DFT results

PET-OMat-S (machine-learned potential) run on beta-LiAl (space group Fd-3m) finished: unit cell volume (16 atoms) = 254.7 Å³
SevenNet-0 (machine-learned potential) run on AlCoCu (space group #129) finished: unit cell volume (Z = 2) = 73.10 Å³, volume per atom = 12.18 Å³
rev-vdW-DF2 run on AlCu₂InS₂Se₂ (space group #1) finished: unit cell volume (8 atoms) = 174.7 Å³, volume per atom = 21.84 Å³
DFT-LDA run on Bi₃O₂Sr₇ (space group #139) finished: unit cell volume (Z = 2) = 679.5 Å³
r²SCAN+rVV10 run on GaN₄SbZn₂ (space group #7) finished: unit cell volume = 197.6 Å³, number of atoms in the cell = 16
DFT-LDA run on simple cubic Sb finished: unit cell volume (1 atom) = 28.42 Å³
r²SCAN+rVV10 run on CsNdTe₄ (space group #125) finished: unit cell volume = 457.9 Å³, number of atoms in the cell = 12, volume per atom = 38.16 Å³
r2SCAN meta-GGA run on Rh2TeO6 (space group Pnnm) finished: unit cell volume = 194.8 Å³, number of atoms in the cell = 18
optB88-vdW run on C₂H₆IP (space group #61) finished: unit cell volume = 1095 Å³, number of atoms in the cell = 80
r2SCAN meta-GGA run on AlHgSc₂ (space group #123) finished: unit cell volume (4 atoms) = 81.69 Å³
EAM (force field) run on FeNiPt (space group #1) finished: unit cell volume (6 atoms) = 71.89 Å³, volume per atom = 11.98 Å³
r2SCAN meta-GGA run on langasite-type Ba₃Ga₃NbO₁₄Si₂ finished: unit cell volume = 328.2 Å³, number of atoms in the cell = 23
r2SCAN meta-GGA run on Bi₄Pd₃PtY₄ (space group #215) finished: unit cell volume (Z = 1) = 299.8 Å³
PET-OMAD-S+D3(BJ) (machine-learned potential) run on WSSe (space group R3m) finished: unit cell volume (hexagonal axes, Z = 3) = 158.0 Å³
r2SCAN meta-GGA run on BaBiKO₆W (space group #216) finished: unit cell volume (40 atoms) = 612.4 Å³
r²SCAN+rVV10 run on Cr₂GeSe₄ (space group #12) finished: unit cell volume (14 atoms) = 297.6 Å³, volume per atom = 21.26 Å³
DFT-LDA run on Ti4C3N (space group Pm-3m) finished: unit cell volume = 75.89 Å³, number of atoms in the cell = 8, volume per atom = 9.486 Å³
DFT (PBEsol) run on HfTiW2Si4 (space group Pm) finished: unit cell volume = 118.8 Å³, number of formula units Z = 1
PET-OMAD-S (machine-learned potential) run on Cd3ZnSe2Te2 (space group Amm2) finished: unit cell volume = 472.9 Å³, number of formula units Z = 2
DFT-LDA run on As₃La₄Sb (space group #65) finished: unit cell volume = 465.7 Å³, number of atoms in the cell = 16
HSE06 hybrid DFT run on K₂O₄TiZn (space group #29) finished: unit cell volume = 1029 Å³, number of formula units Z = 8
rVV10 run on AtCl₂I (space group #2) finished: unit cell volume (Z = 2) = 278.9 Å³, volume per atom = 34.87 Å³
r2SCAN meta-GGA run on PtPdSi4 (space group P4/mmm) finished: unit cell volume = 95.88 Å³, number of formula units Z = 1
DFT (PBEsol) run on Ba₂O₆SnZr (space group #123) finished: unit cell volume (10 atoms) = 144.3 Å³